| Compound | Space group | Method | Result |
|---|---|---|---|
| CaRh2GaSi | P4/nmm | DFT (r2SCAN) | mean atoms-in-molecules (AIM) charge on Ca 1.43 e; mean atoms-in-molecules (AIM) charge on Rh -1.16 e; mean atoms-in-molecules (AIM) charge on Ga 0.26 e; mean atoms-in-molecules (AIM) charge on Si 0.63 e |
| Rb2In4O7 | P-31m | DFT (r2SCAN) | mean atoms-in-molecules (AIM) charge on Rb 0.85 e; mean atoms-in-molecules (AIM) charge on In 1.88 e; mean atoms-in-molecules (AIM) charge on O -1.32 e |